DFT results

Crystal, Symmetry, Functional, Lowest optical phonon at the zone centre (negative if imaginary) [cm⁻¹], Mean linear thermal expansion coefficient at 300 K [10⁻⁶/K], Mean Grüneisen parameter at 300 K, Heat capacity at constant pressure at 300 K [J/(mol K)], Entropy at 298.15 K [J/(mol K)]
Hf2TiZrO8, "Immm, no. 71", DFT (PBEsol), 55.46, 4.255, 1.040, 231.4, 234.5